First-principles data

Cu<sub>3</sub>In<sub>2</sub> in C2/m, #12
functional: PET-OMAD-S (machine-learned potential)
remark: doubtful: it relaxed to a cell whose proportions differ from the given one's by over 8%
formation energy: 0.09 eV per atom